DFT results

Formula & Symmetry & Case & Functional & Result \\
\hline
Dy2ScAlO6 & P21/c & - & r²SCAN+rVV10 & formation enthalpy -3.83 eV atom⁻¹ \\
tetragonal AgGa$_3$As$_2$Se$_2$ & P$\bar{4}$m2 & F-on-Se substitution, in the growth limit that most favours this defect & r²SCAN with HSE06 band edges & formation energy E$_f$ of the defect with charge +1 for a Fermi level at the top of the valence band 0.98 eV; formation energy E$_f$ of the defect with charge -1 for a Fermi level at the top of the valence band 1.92 eV \\